| Crystal | Symmetry | Case | Theory | Remark | Result |
|---|---|---|---|---|---|
| MnCo2Zn3 | Cmmm, orthorhombic | biaxially strained by +1% in the (001) plane | PBEsol+DMFT | - | largest lasting moment of a d shell in the paramagnet 3.138 μB; largest instantaneous moment of a d shell 3.337 μB |
| KCr3O8 | P-1 | neutral O vacancy (site 2 of 3), 36-atom cell | PBEsol+DMFT | - | largest lasting moment of a d shell in the paramagnet 2.816 μB; largest instantaneous moment of a d shell 3.001 μB |
| MnPtPd2 | P4/mmm, tetragonal | same cell size and shape as MnPtNi2 | PBEsol+DMFT | - | largest lasting moment of a d shell in the paramagnet 3.541 μB; largest instantaneous moment of a d shell 3.709 μB |
| wadsleyite-type Zn2SiO4 | - | Ni_{Si} defect, sublattice concentration 1/4 | PBEsol+DMFT | - | largest lasting moment of a d shell in the paramagnet 2.555 μB; largest instantaneous moment of a d shell 2.651 μB |
| Hf5Mn4Ru (110) surface | P4/mmm, tetragonal | film 4.4 angstroms in thickness | PBEsol+DMFT | - | largest lasting moment of a d shell in the paramagnet 2.662 μB; largest instantaneous moment of a d shell 3.073 μB |
| Mg2CrTaN4 | P2/m | +1.5% uniaxial strain along [100] | PBEsol+DMFT | - | largest lasting moment of a d shell in the paramagnet 2.854 μB; largest instantaneous moment of a d shell 3.076 μB |
| Sr2NbO4 | I4/mmm, tetragonal | at a pressure of 5 GPa | PBEsol+DMFT | - | largest lasting moment of a d shell in the paramagnet 0.348 μB; largest instantaneous moment of a d shell 1.489 μB; mass enhancement of the quasiparticles 1.376 |
| hexagonal HfRuP | - | - | PBEsol+DMFT | - | largest lasting moment of a d shell in the paramagnet 0.089 μB; largest instantaneous moment of a d shell 1.468 μB; mass enhancement of the quasiparticles 1.077 |
| AgNi5 | Pmmm, orthorhombic | - | PBEsol+DMFT | - | largest lasting moment of a d shell in the paramagnet 0.387 μB; largest instantaneous moment of a d shell 1.045 μB; mass enhancement of the quasiparticles 2.486 |
| FeF2 (010) surface | Pbcn, orthorhombic | film 11.5 angstroms in thickness | PBEsol+DMFT | not the ground state | largest lasting moment of a d shell in the paramagnet 3.908 μB; largest instantaneous moment of a d shell 3.921 μB |
| YCuO3 | R-3c, rhombohedral | biaxially strained by +1.6% in the (0001) plane | PBEsol+DMFT | - | largest lasting moment of a d shell in the paramagnet 0.125 μB; largest instantaneous moment of a d shell 0.944 μB; mass enhancement of the quasiparticles 1.342 |
| Ni2PtMn | P4/mmm | - | PBEsol+DMFT | - | largest lasting moment of a d shell in the paramagnet 3.674 μB; largest instantaneous moment of a d shell 3.817 μB |
| V2MoRu | Fm-3m, cubic | - | PBEsol+DMFT | - | largest lasting moment of a d shell in the paramagnet 0.037 μB; largest instantaneous moment of a d shell 1.814 μB; mass enhancement of the quasiparticles 1.171 |
| Hf3Pt2NiAl3 (10-10) surface | P-62m, hexagonal | film 6.1 angstroms in thickness | PBEsol+DMFT | - | largest lasting moment of a d shell in the paramagnet 0.034 μB; largest instantaneous moment of a d shell 0.994 μB; mass enhancement of the quasiparticles 1.014 |
| Fe3Co4Ga | P4/mmm, tetragonal | neutral Va_{Fe} defect (site 3 of 3), 32-atom supercell | PBEsol+DMFT | - | largest lasting moment of a d shell in the paramagnet 2.535 μB; largest instantaneous moment of a d shell 2.760 μB |
| Ti2AlN MAX phase | - | biaxially strained by -1% in the (0001) plane | PBEsol+DMFT | - | largest lasting moment of a d shell in the paramagnet 0.099 μB; largest instantaneous moment of a d shell 1.552 μB; mass enhancement of the quasiparticles 1.160 |
| Y4Co3Zn | Pmm2 | +1% biaxial strain in the (010) plane, other dimensions held | PBEsol+DMFT | - | largest lasting moment of a d shell in the paramagnet 0.362 μB; largest instantaneous moment of a d shell 1.471 μB; mass enhancement of the quasiparticles 1.358 |
| W3CoNi4 | P4/mmm, tetragonal | - | PBEsol+DMFT | - | largest lasting moment of a d shell in the paramagnet 1.293 μB; largest instantaneous moment of a d shell 1.695 μB; mass enhancement of the quasiparticles 2.997 |
| NiCr2S4 | C2/m, monoclinic | - | PBEsol+DMFT | - | largest lasting moment of a d shell in the paramagnet 2.625 μB; largest instantaneous moment of a d shell 2.994 μB |
| Co3PtPd (11-20) surface | R3m, rhombohedral | film 5.3 angstroms in thickness | PBEsol+DMFT | - | largest lasting moment of a d shell in the paramagnet 1.739 μB; largest instantaneous moment of a d shell 1.948 μB; mass enhancement of the quasiparticles 4.086 |
| ordered TiTe0.5Se0.5 | P-6m2, hexagonal | same cell size and shape as Zr2TeSe | PBEsol+DMFT | - | largest lasting moment of a d shell in the paramagnet 0.449 μB; largest instantaneous moment of a d shell 1.765 μB; mass enhancement of the quasiparticles 1.524 |
| Ti2VAu | P4/mmm, tetragonal | - | PBEsol+DMFT | - | largest lasting moment of a d shell in the paramagnet 0.481 μB; largest instantaneous moment of a d shell 1.964 μB; mass enhancement of the quasiparticles 1.308 |
| ZrMn6Ge6 | P6/mmm | (10-11) surface, 3.8 Å film | PBEsol+DMFT | - | largest lasting moment of a d shell in the paramagnet 2.890 μB; largest instantaneous moment of a d shell 3.214 μB |
| Mo5Ni6Al | Immm, orthorhombic | - | PBEsol+DMFT | - | largest lasting moment of a d shell in the paramagnet 0.132 μB; largest instantaneous moment of a d shell 1.766 μB; mass enhancement of the quasiparticles 1.301 |
| CaRhFeAsP | Imm2, orthorhombic | - | PBEsol+DMFT | - | largest lasting moment of a d shell in the paramagnet 0.352 μB; largest instantaneous moment of a d shell 1.773 μB; mass enhancement of the quasiparticles 1.291 |
| Ti6Cd2C | Fm-3m, cubic | same cell size and shape as Ti6Al2C | PBEsol+DMFT | - | largest lasting moment of a d shell in the paramagnet 0.270 μB; largest instantaneous moment of a d shell 1.675 μB; mass enhancement of the quasiparticles 1.270 |
| CoSF | P3m1 | - | PBEsol+DMFT | - | largest lasting moment of a d shell in the paramagnet 0.000 μB; largest instantaneous moment of a d shell 1.372 μB |
| AgFe2SbTe4 | C2, monoclinic | - | PBEsol+DMFT | - | largest lasting moment of a d shell in the paramagnet 2.841 μB; largest instantaneous moment of a d shell 2.937 μB |
| Ti6GaO | R-3 | - | PBEsol+DMFT | - | largest lasting moment of a d shell in the paramagnet 0.186 μB; largest instantaneous moment of a d shell 1.647 μB; mass enhancement of the quasiparticles 1.299 |
| Heusler MnPd2In | - | - | PBEsol+DMFT | - | largest lasting moment of a d shell in the paramagnet 4.024 μB; largest instantaneous moment of a d shell 4.101 μB |
| CoCuP | F-43m, cubic | same cell size and shape as CoCuAs | PBEsol+DMFT | - | largest lasting moment of a d shell in the paramagnet 0.422 μB; largest instantaneous moment of a d shell 1.505 μB; mass enhancement of the quasiparticles 1.588 |
| Sc2MnNi3 | Cmmm, orthorhombic | - | PBEsol+DMFT | - | largest lasting moment of a d shell in the paramagnet 3.426 μB; largest instantaneous moment of a d shell 3.592 μB |